tetragonal ScPaC2 in #141 was studied in r2SCAN meta-GGA, where its net magnetic moment equals 0.00 μB per formula unit.
Within GGA-PBEsol, ε-SnCu3 in #59 is found to have a net magnetic moment of 0.00 μB per formula unit.
Within r2SCAN meta-GGA, hexagonal WZr2N4 in #176 is found to have a net magnetic moment of 0.00 μB per formula unit.
monoclinic GaSr2GeN in #11 was studied in r2SCAN meta-GGA, where its net magnetic moment equals 0.00 μB per formula unit.
Within rev-vdW-DF2, rhombohedral GaIrSr2 in #160 is found to have a net magnetic moment of 0.00 μB per formula unit.
Within r2SCAN meta-GGA, tetragonal Cu2PrSi2 in #139 (remark: 4f moments left out) is found to have a net magnetic moment of 0.00 μB per formula unit.
Within r2SCAN meta-GGA, tetragonal Al3CuLa in #107 is found to have a net magnetic moment of 0.00 μB per formula unit.
Cs3CrS4 in Cm was studied in r2SCAN+rVV10, where its net magnetic moment equals 0.00 μB per formula unit.
Within HSE06 hybrid DFT, Cu2CdSiO4 in I-4 is found to have a net magnetic moment of 0.00 μB per formula unit.
Within r2SCAN meta-GGA, monoclinic Li3Cs2I5 in #12 is found to have a net magnetic moment of 0.00 μB per formula unit.